AgLiF$_2$ (space group #166)
functional: SevenNet-l3i5 (machine-learned potential)
E$_{form}$: -2.0 eV/atom